formula	space group	case	theory	result	measured
Ba2PdP3	No. 14	-	r²SCAN+rVV10	ΔE_hull 0.0 meV atom⁻¹; energy of cohesion 4.35 eV/atom; DOS at E_F 0.40 per eV per atom; γ_bare 5.70 mJ/(mol K²); mass density 5.29 g/cm3	-
Ca2BiSbO6	No. 146	-	DFT-r2SCAN	phonon entropy S_ph(50 K) 17 J/(mol K); phonon entropy S_ph(100 K) 58 J/(mol K); phonon entropy S_ph(200 K) 147 J/(mol K); phonon entropy S_ph(298 K) 221 J/(mol K); phonon entropy S_ph(600 K) 376 J/(mol K); phonon entropy S_ph(1000 K) 499 J/(mol K)	-
Ba3LaYS6	No. 167	-	r²SCAN+rVV10	phonon entropy S_ph(50 K) 48 J/(mol K); phonon entropy S_ph(100 K) 142 J/(mol K); phonon entropy S_ph(200 K) 292 J/(mol K); phonon entropy S_ph(298 K) 392 J/(mol K); phonon entropy S_ph(600 K) 578 J/(mol K); phonon entropy S_ph(1000 K) 716 J/(mol K)	-
Au8Zn3Al2	No. 65	-	DFT-r2SCAN	ΔE_hull 34 meV atom⁻¹; energy of cohesion 3.23 eV/atom; DOS at E_F 0.30 per eV per atom; γ_bare 9.4 mJ/(mol K²); mass density 13.56 g/cm3; spin-orbit-corrected formation energy per atom -0.238 eV/atom	-
SrMnGeO5	No. 64	-	PET-OMat, harmonic, on a structure that the potential relaxed and DFT didn't	first phononic band gap edge ratio from a machine-learned interatomic potential (upper/lower, 1 when there is no gap) 1; E_ZP (ML potential) 66.3 meV atom⁻¹; S_vib (298 K, MLIP) 161.6 J/(mol K)	-
Hf2ZrNi4Bi4	No. 121	-	DFT-r2SCAN	phonon entropy S_ph(50 K) 47 J/(mol K); phonon entropy S_ph(100 K) 146 J/(mol K); phonon entropy S_ph(200 K) 301 J/(mol K); phonon entropy S_ph(298 K) 403 J/(mol K); phonon entropy S_ph(600 K) 590 J/(mol K); phonon entropy S_ph(1000 K) 729 J/(mol K)	-
NiMn	No. 59	-	PBEsol+DMFT	γ 15.166 mJ/(mol K²)	NiMn (L1_0, P4/mmm): Sommerfeld coefficient 0.62 mJ/(mol K²) (low-temperature specific heat)
NbCoCuAl	No. 216	-	DFT-r2SCAN	lowest zone-centre optic mode frequency (negative when imaginary) 141.6 1/cm; mean linear thermal expansivity at 300 K 9.308 ×10⁻⁶ K⁻¹; mean Gruneisen parameter ⟨γ⟩ (300 K) 1.890; heat capacity at 300 K under constant pressure 93.00 J/(mol K); S_298.15 120.16 J/(mol K)	-
PuRu3B2	P6/mmm	-	DFT-r2SCAN	ΔE_hull 0.0 meV atom⁻¹; energy of cohesion 6.22 eV/atom; DOS at E_F 0.89 per eV per atom; γ_bare 12.60 mJ/(mol K²); mass density 12.06 g/cm3; spin-orbit-corrected formation energy per atom -0.482 eV/atom	-
CaPtAuSb2	No. 11	-	DFT-r2SCAN	ΔE_hull 110 meV atom⁻¹; energy of cohesion 3.92 eV/atom; DOS at E_F 0.26 per eV per atom; γ_bare 3.05 mJ/(mol K²); mass density 9.47 g/cm3; spin-orbit-corrected formation energy per atom -0.653 eV/atom	-
CoPt5Ni4	No. 123	-	PBEsol+DMFT	γ 83.82 mJ/(mol K²)	-
Sr2AlRuO6	No. 225	-	DFT-r2SCAN	phonon entropy S_ph(50 K) 10 J/(mol K); phonon entropy S_ph(100 K) 46 J/(mol K); phonon entropy S_ph(200 K) 127 J/(mol K); phonon entropy S_ph(298 K) 198 J/(mol K); phonon entropy S_ph(600 K) 349 J/(mol K); phonon entropy S_ph(1000 K) 471 J/(mol K)	-
Co3Ni2Ag	P-6m2	(11-20) surface, 3.8 Å film	PBEsol+DMFT	γ 211.74 mJ/(mol K²)	-
HfZr2GeO8	C2/m	-	DFT-r2SCAN	lowest zone-centre optic mode frequency (negative when imaginary) 77.19 1/cm; mean linear thermal expansivity at 300 K 3.430 ×10⁻⁶ K⁻¹; mean Gruneisen parameter ⟨γ⟩ (300 K) 0.851; heat capacity at 300 K under constant pressure 227.3 J/(mol K); S_298.15 216.1 J/(mol K)	-
Ba3In4Al2	No. 12	-	DFT-r2SCAN	ΔE_hull 45 meV atom⁻¹; energy of cohesion 3.03 eV/atom; DOS at E_F 0.54 per eV per atom; γ_bare 11.52 mJ/(mol K²); mass density 4.93 g/cm3	-
Hf2FeAl	No. 123	-	PBEsol+DMFT	γ 17.584 mJ/(mol K²)	-
Ni2In2SnSb	No. 115	same cell size and shape as Au2In2SnSb	PBEsol+DMFT	γ 10.524 mJ/(mol K²)	-
Y3Si6N11	No. 100	-	a learned potential, harmonic, on a structure that the potential relaxed and DFT didn't	first phononic band gap edge ratio from a machine-learned interatomic potential (upper/lower, 1 when there is no gap) 1.05; E_ZP (ML potential) 99.0 meV atom⁻¹; S_vib (298 K, MLIP) 264 J/(mol K)	-
LaAuS2	No. 58	-	DFT-PBEsol	lowest zone-centre optic mode frequency (negative when imaginary) 32.76 1/cm; average high-frequency dielectric constant 8.132; mean linear thermal expansivity at 300 K 8.025 ×10⁻⁶ K⁻¹; mean Gruneisen parameter ⟨γ⟩ (300 K) 0.771; heat capacity at 300 K under constant pressure 93.76 J/(mol K); S_298.15 162.36 J/(mol K)	-
Sc2NiPt2	Immm	-	DFT-r2SCAN	ΔE_hull 105 meV atom⁻¹; energy of cohesion 5.77 eV/atom; DOS at E_F 0.91 per eV per atom; γ_bare 10.75 mJ/(mol K²); mass density 10.33 g/cm3; spin-orbit-corrected formation energy per atom -0.953 eV/atom	-
Mg5PdIn6	No. 71	-	DFT-r2SCAN	ΔE_hull 52 meV atom⁻¹; energy of cohesion 2.44 eV/atom; DOS at E_F 0.37 per eV per atom; γ_bare 10.4 mJ/(mol K²); mass density 5.89 g/cm3	-
Zr3Pd3Zn2	No. 193	-	DFT-r2SCAN	ΔE_hull 36 meV atom⁻¹; energy of cohesion 4.62 eV/atom; DOS at E_F 0.85 per eV per atom; γ_bare 16.08 mJ/(mol K²); mass density 8.49 g/cm3	-
YGe2	No. 65	-	DFT-r2SCAN	ΔE_hull 44 meV atom⁻¹; energy of cohesion 4.60 eV/atom; DOS at E_F 0.39 per eV per atom; γ_bare 2.73 mJ/(mol K²); mass density 6.03 g/cm3	-
Hf5Ru4In	No. 123	-	DFT-r2SCAN	ΔE_hull 45 meV atom⁻¹; energy of cohesion 6.64 eV/atom; DOS at E_F 0.34 per eV per atom; γ_bare 7.9 mJ/(mol K²); mass density 13.07 g/cm3; spin-orbit-corrected formation energy per atom -0.706 eV/atom	-
AgAl3	No. 47	-	DFT-r2SCAN	lowest zone-centre optic mode frequency (negative when imaginary) 98.68 1/cm; mean linear thermal expansivity at 300 K 18.85 ×10⁻⁶ K⁻¹; heat capacity at 300 K under constant pressure 96.96 J/(mol K); S_298.15 127.60 J/(mol K)	-
BaY4Au5	No. 123	-	DFT-r2SCAN	ΔE_hull 53 meV atom⁻¹; energy of cohesion 4.43 eV/atom; DOS at E_F 0.61 per eV per atom; γ_bare 14.4 mJ/(mol K²); mass density 10.03 g/cm3; spin-orbit-corrected formation energy per atom -0.895 eV/atom	-
La12InSn3	P4/mmm	-	DFT-r2SCAN	ΔE_hull 0.0 meV atom⁻¹; energy of cohesion 4.22 eV/atom; DOS at E_F 1.16 per eV per atom; γ_bare 43.7 mJ/(mol K²); mass density 6.86 g/cm3; spin-orbit-corrected formation energy per atom -0.514 eV/atom	-
TiF4	No. 14	-	r²SCAN+rVV10	phonon entropy S_ph(50 K) 9.0 J/(mol K); phonon entropy S_ph(100 K) 32.5 J/(mol K); phonon entropy S_ph(200 K) 78.5 J/(mol K); phonon entropy S_ph(298 K) 114.5 J/(mol K); phonon entropy S_ph(600 K) 191.0 J/(mol K); phonon entropy S_ph(1000 K) 252.0 J/(mol K)	TiF4 (Pnma): standard entropy 131 J/(mol K) (298 K)
MgTaRu2	No. 123	-	DFT-r2SCAN	ΔE_hull 0.0 meV atom⁻¹; energy of cohesion 5.96 eV/atom; DOS at E_F 0.49 per eV per atom; γ_bare 4.68 mJ/(mol K²); mass density 11.05 g/cm3; spin-orbit-corrected formation energy per atom -0.400 eV/atom	-
CoPdSb	P4/nmm	-	DFT-r2SCAN	ΔE_hull 183 meV atom⁻¹; energy of cohesion 3.89 eV/atom; DOS at E_F 0.23 per eV per atom; γ_bare 1.62 mJ/(mol K²); mass density 9.95 g/cm3; spin-orbit-corrected formation energy per atom -0.098 eV/atom	-
Hf2MoAl	P4/mmm	-	DFT-r2SCAN	ΔE_hull 0.0 meV atom⁻¹; energy of cohesion 5.81 eV/atom; DOS at E_F 0.51 per eV per atom; γ_bare 4.84 mJ/(mol K²); mass density 10.72 g/cm3; spin-orbit-corrected formation energy per atom -0.328 eV/atom	-
WIr3Co2	No. 12	-	PBEsol+DMFT	γ 23.556 mJ/(mol K²)	-